DFT results

Fe₂PdSb₂Te₄ in P2₁/c / r²SCAN+rVV10 / conventional cell volume (Z = 2): 415.3 Å³ / volume per atom: 23.07 Å³
germanium oxide (GeO₂) in Fm-3m / r²SCAN / unit cell volume: 107.4 Å³ / number of atoms in the cell: 12